DFT results

## SrFe2F6 in C2/m
r2SCAN+U results
electron mass 13° off the a-axis: 0.58 m_0
electron effective mass along [010]: 0.60 m_0
conduction-band effective mass at 13° from the normal to the (001) plane: 0.73 m_0

## Rb3BAs2 in #15
r2SCAN+rVV10 results
conduction-band effective mass at 4° from the normal to the (001) plane: 0.48 m_0
electron mass 4° off the a-axis: 0.54 m_0
electron effective mass along [010]: 0.57 m_0

## Sr2ZnSbAs in #36
r2SCAN+rVV10 results
effective electron mass in the c direction: 0.39 m_0
electron mass parallel to the a-axis: 0.50 m_0
electron effective mass along [010]: 4.1 m_0

## PbTmInBr6 in #163
r2SCAN+rVV10 results
ab-plane effective electron mass: 0.90 m_0
effective electron mass in the c direction: 1.6 m_0